Simulation summary

## α-cristobalite GaPO4
DFT-r2SCAN results
unit-cell volume (24 atoms): 335.0 Å³
volume per atom: 13.96 Å³

## CsTi2As2 (space group No. 139)
DFT-r2SCAN results
unit cell volume (Z = 2): 280.8 Å³

## RhInCu2 (space group No. 25)
WC results
volume of the conventional unit cell: 114.6 Å³
number of formula units Z: 2
volume per atom: 14.32 Å³

## SbAs3Te6 (space group No. 11)
r2SCAN+rVV10 results
unit cell volume: 626.0 Å³
number of formula units Z: 2